{"formula": "BaMg3Cu", "sg": "#221", "xc": "r2SCAN", "remark": "metallic, and in good metals electrons carry most of the heat", "bulk over shear modulus": 1.40, "longitudinal sound speed [km/s]": 4.38, "transverse sound speed [km/s]": 2.65, "mean sound speed [km/s]": 2.93, "Debye temperature [K]": 291, "minimum lattice thermal conductivity [W/(m K)]": 0.60}
{"formula": "Zr2V3Pt", "sg": "#194", "xc": "r2SCAN", "remark": "metallic, and in good metals electrons carry most of the heat", "bulk over shear modulus": 2.24, "longitudinal sound speed [km/s]": 5.33, "transverse sound speed [km/s]": 2.82, "mean sound speed [km/s]": 3.15, "Debye temperature [K]": 367, "minimum lattice thermal conductivity [W/(m K)]": 0.94}
{"formula": "Bi2FeIrO8", "sg": "Cmmm", "xc": "r²SCAN+U", "remark": "metallic, and in good metals electrons carry most of the heat", "bulk over shear modulus": 2.14, "longitudinal sound speed [km/s]": 5.25, "transverse sound speed [km/s]": 2.81, "mean sound speed [km/s]": 3.14, "Debye temperature [K]": 401, "minimum lattice thermal conductivity [W/(m K)]": 1.1}
{"formula": "NbMoO4", "sg": "#65", "xc": "r²SCAN+U", "bulk over shear modulus": 2.66, "longitudinal sound speed [km/s]": 7.55, "transverse sound speed [km/s]": 3.78, "mean sound speed [km/s]": 4.24, "Debye temperature [K]": 552, "minimum lattice thermal conductivity [W/(m K)]": 1.6}
{"formula": "Ba2Pt3O8", "sg": "#12", "xc": "r2SCAN", "bulk over shear modulus": 3.52, "longitudinal sound speed [km/s]": 4.42, "transverse sound speed [km/s]": 2.01, "mean sound speed [km/s]": 2.26, "Debye temperature [K]": 271, "minimum lattice thermal conductivity [W/(m K)]": 0.76}
{"formula": "Ca4In3Si", "sg": "#25", "xc": "r2SCAN", "remark": "metallic, and in good metals electrons carry most of the heat", "bulk over shear modulus": 1.82, "longitudinal sound speed [km/s]": 4.22, "transverse sound speed [km/s]": 2.38, "mean sound speed [km/s]": 2.64, "Debye temperature [K]": 256, "minimum lattice thermal conductivity [W/(m K)]": 0.53}
{"formula": "BaIr2Ga2B", "sg": "#123", "xc": "r2SCAN", "remark": "metallic, and in good metals electrons carry most of the heat", "bulk over shear modulus": 2.29, "longitudinal sound speed [km/s]": 3.84, "transverse sound speed [km/s]": 2.02, "mean sound speed [km/s]": 2.25, "Debye temperature [K]": 255, "minimum lattice thermal conductivity [W/(m K)]": 0.63}